First-principles data

According to MACE-MPA-0+D3(BJ) (machine-learned potential), rhombohedral Pb3Zn2S4Se (space group #160) has a unit-cell volume (hexagonal axes) of 681.6 Å³ and a number of atoms in the cell of 30.

According to optPBE-vdW, rhombohedral Hf3SeS5 (space group #146) has a unit-cell volume (hexagonal axes) of 640.3 Å³ and a number of formula units Z of 3.

According to r²SCAN, monoclinic CuPtSbS3 (space group #4) has a unit-cell volume of 226.3 Å³ and a number of formula units Z of 2.

According to r²SCAN, rhombohedral In2GaAl2Sb5 (space group #160) has a unit-cell volume (hexagonal axes) of 947.2 Å³, a number of formula units Z of 3 and a volume per atom of 31.57 Å³.

At the PBEsol level, Mn3TeO6 (space group R-3) (remark: not the ground state) shows a unit-cell volume (hexagonal axes) of 721.2 Å³ and a number of atoms in the cell of 60.

At the HSE06+D3 level, orthorhombic WSiS4 (space group #29) shows a unit-cell volume of 528.0 Å³ and a number of atoms in the cell of 24.

According to r2SCAN+rVV10, monoclinic Cu2TiF8 (space group #12) has a unit-cell volume of 260.5 Å³ and a number of formula units Z of 2.

According to r²SCAN, orthorhombic KSCN (potassium rhodanide) (space group #57) has a unit-cell volume of 334.7 Å³ and a number of atoms in the cell of 16.

At the PBE+D3(BJ) level, monoclinic AgCuI2 (space group #11) shows a unit-cell volume (Z = 2) of 221.1 Å³.

According to r²SCAN, orthorhombic Ca4Bi6O13 (space group #38) has a unit-cell volume of 749.8 Å³ and a number of formula units Z of 2.

According to PET-OMAD-S (machine-learned potential), tetragonal NbZrCN (space group #123) has a unit-cell volume of 45.76 Å³, a number of formula units Z of 1 and a volume per atom of 11.44 Å³.

At the r²SCAN level, tetragonal RuAuAl2 (space group #123) shows a unit-cell volume (Z = 1) of 57.52 Å³ and a volume per atom of 14.38 Å³.

According to r²SCAN, La5Bi2O12 (space group C2/m) has a unit-cell volume (Z = 2) of 633.5 Å³.

According to PET-MAD-S 1.6 (machine-learned potential), tetragonal W2Ru2CuAl3 (space group #99) has a unit-cell volume of 115.5 Å³, a number of formula units Z of 1 and a volume per atom of 14.44 Å³.

At the r²SCAN level, tetragonal LiCa6Al (space group #139) shows a unit-cell volume of 565.4 Å³, a number of atoms in the cell of 16 and a volume per atom of 35.34 Å³.

According to r2SCAN+rVV10, cubic TaZn3 (space group #221) has a unit-cell volume of 58.32 Å³, a number of atoms in the cell of 4 and a volume per atom of 14.58 Å³.